Calculated properties

| compound | symmetry | system | method | remark | result |
|---|---|---|---|---|---|
| orthorhombic PdIr2Ge | Pmc21 | - | r2SCAN | - | density 15.82 g/cm³; energy above competing phases 68 meV/atom; cohesive energy 5.77 eV/atom; states at Fermi level 0.59 per eV per atom |
| triclinic TiCa4N4 | P-1 | small hole polaron | r2SCAN | - | trapping energy 0.06 eV; level above valence band 0.49 eV; distortion energy 0.43 eV |
| rhombohedral Ni3Pt2Co3 | R3m | - | PET-OMat-S (machine-learned potential) | - | elastic constant C44 78.87 GPa; Poisson's ratio (Hill average) 0.298; longitudinal speed of sound in a polycrystal 5.228 km/s; transverse speed of sound in a polycrystal 2.804 km/s; elastic Debye temperature 403.6 K |
| triclinic W6Ti7O30 | P1 | - | r2SCAN+U | - | elastic constant (C45) -1.6 GPa; elastic constant (C46) 5.2 GPa; elastic constant (C56) 3.7 GPa |
| CsAgGa2I8 | P-3 | - | r2SCAN+rVV10 | - | electrons per atom (filled shells, Cs 5p) 6.0; band centre from the valence band top (filled shells, Cs 5p) -7.64 eV; electrons per atom (filled shells, Ag 4d) 9.9; band centre from the valence band top (filled shells, Ag 4d) -2.69 eV; electrons per atom (filled shells, Ga 4s) 1.1; band centre from the valence band top (filled shells, Ga 4s) -7.08 eV |
| triclinic sodium pyrosulphate (Na2S2O7) | P-1 | (010) slab, O-terminated, with O and Na beneath | r2SCAN | - | outer atoms move out from slab middle (O) -0.16 Å |
| triclinic MnRbO2 | P-1 | neutral oxygen vacancy (site 4 of 6), 24-atom supercell | DD-r2SCANH | not the ground state; doubtful: a missing or small moment may come from starting with too little spin, or none | net spin moment of the cell 24 μB; largest spin moment on one atom 3.928 μB |
| B-ditantalum pentoxide | - | interstitial tungsten | HSE06 | further charges may be stable | transition level above valence band (+6/+5) 2.40 eV; transition level below conduction band (+6/+5) 2.30 eV; transition level above valence band (+5/+4) 2.84 eV; transition level below conduction band (+5/+4) 1.86 eV; transition level above valence band (+4/+2) 3.12 eV; transition level below conduction band (+4/+2) 1.58 eV |
| monoclinic Sn6PTe3S2 | C2/m | - | r2SCAN+rVV10 | - | unscreened plasma energy of free electrons 3.78 eV; least unscreened plasma energy over polarisations 3.58 eV; lowest plasmon 15.53 eV; plasmonic quality −ε1/ε2 at 633 nm 0.06; sunlight absorbed by an opaque piece 38 %; daylight through a 10 nm film 10 % |
| monoclinic C12H24CaCl2N6O7 | C2 | - | r2SCAN+rVV10 | - | bulk over shear modulus 2.82; longitudinal sound speed 4.13 km/s; transverse sound speed 2.03 km/s; mean sound speed 2.28 km/s; Debye temperature 320 K; minimum lattice thermal conductivity 1.0 W/(m K) |
| monoclinic BiAgCaS3 | P21/m | - | r2SCAN | - | elastic constant (C11) 56.9 GPa; elastic constant (C12) 27.0 GPa; elastic constant (C13) 37.7 GPa; elastic constant (C22) 105 GPa; elastic constant (C23) 35.2 GPa; elastic constant (C33) 90.5 GPa |
| tetragonal AlFeRh2 | P4/mmm | - | r2SCAN | - | unscreened plasma energy of free electrons 2.60 eV; least unscreened plasma energy over polarisations 1.85 eV; lowest plasmon 19.46 eV; sunlight absorbed by an opaque piece 44 %; daylight through a 10 nm film 15 %; width of hyperbolic range 0.00 eV |
| TiTaIr2Co4 | Pmm2 | - | PBEsol | - | volume 12.4 Å³ per atom |
| trigonal PbGaIO6 | P312 | (0001) in-plane biaxial strain of +1% | r2SCAN | - | strain normal to the (0001) plane -1.012 % |
| hexagonal Zr5Ge3 | P63/mcm | - | PBE | - | volume 20.0 Å³ per atom |
| trigonal Ta2Cd4O9 | P-3c1 | - | r2SCAN | - | net magnetic moment 0.00 μB per atom |